- RbLiSc2O4 in R3m: r2SCAN net magnetic moment μ 0.0 μ_B/atom